DFT results

r²SCAN run on orthorhombic Pu2RbF7 (No. 65) finished: CBM effective mass = 15.00 mₑ
r²SCAN run on Y4N3S (P63/mmc) finished: mean Bader charge on yttrium atoms = 1.87 e, mean Bader charge on nitrogen atoms = -2.01 e, mean Bader charge on sulfur atoms = -1.46 e
r²SCAN run on UGeH (Cmcm) finished: net magnetic moment μ = 1.0 μB per atom
rev-vdW-DF2 run on Bi7SbSe12 (Pm) finished: E_form = -0.4 eV/atom
r²SCAN run on Na2SnS3 (C2/m) finished: shear modulus of elasticity = 30 GPa, Young's modulus E = 73 GPa
r2SCAN with HSE06 band edges run on tetragonal ordered BeTe0.5Se0.5 (No. 122), native Be interstitial (Be_i) finished: unpaired electron number in the q = +2 state = 0.00, unpaired electron number in the q = +1 state = 1, unpaired electron number in the q = 0 state = 0.00, unpaired electron number in the q = -1 state = 1
N12 run on rhombohedral Zn3HgSeTe3 (No. 160) finished: softest optical mode frequency at q = 0 (negative if unstable) = 23.70 cm^-1
r²SCAN run on orthorhombic PbNi2Gd3 (No. 62) finished: mean atomic volume = 24 Å³ per atom